DFT results

At the DFT (PBEsol) level, AuPt2Zn (I-4m2) shows a volume of the conventional unit cell of 121.3 Å³ and a number of formula units Z of 2.
At the DFT (PBEsol) level, VWGeSi3 (Cm) shows a unit cell volume of 160.4 Å³, a number of atoms in the cell of 12 and a volume per atom of 13.37 Å³.
At the r2SCAN meta-GGA level, PbBaLi2 (Pmmn) shows a unit cell volume of 233.8 Å³ and a number of atoms in the cell of 8.
At the WC level, WN (P63mc) shows a volume of the unit cell (4 atoms) of 46.59 Å³.
According to DFT (PBEsol), barium zirconate (R-3) has a unit cell volume (hexagonal axes) of 479.8 Å³ and a number of formula units Z of 6.
According to PBE+D3(BJ), Al3BN4 (Cm) has a unit cell volume (Z = 2) of 148.1 Å³.
According to DFT-LDA, Ta2VFe3 (R-3m) (remark: doubtful) has a cell volume (hexagonal axes, 18 atoms) of 224.8 Å³.
At the HSE06+D3 level, N8O16AuP7F48 (Cmmm) shows a volume of the conventional unit cell (Z = 2) of 2021 Å³.